DFT results

Crystal	Space group	Functional	Formation energy [eV/atom]
KTl₂VS₄	Pmn2₁	r2SCAN+rVV10	-0.9
ScV₃O₉	C2/c	r2SCAN	-2.8